Simulation summary

Compound & Symmetry & Method & Smallest direct gap from eigenvalue self-consistent GW0 [eV] \\
\hline
Sr$_{3}$In$_{2}$As$_{4}$ & No. 15 & evGW0 from r²SCAN & 1.54 \\
GaO & No. 44 & evGW0 from r²SCAN & 3.90 \\
tetragonal CsAuCl$_{3}$ perovskite & - & evGW0 from PBE & 1.30 \\
CsSb3F10 & C2/m & evGW0 from PBE & 4.04 \\
KGa$_{2}$I$_{3}$Br$_{4}$ & No. 1 & evGW0 from r²SCAN & 5.68 \\
CdGeP$_{2}$S$_{6}$ & No. 146 & evGW0 from r²SCAN & 3.46 \\
Ba$_{3}$Pt$_{3}$F$_{16}$ & No. 2 & evGW0 from r²SCAN & 5.69 \\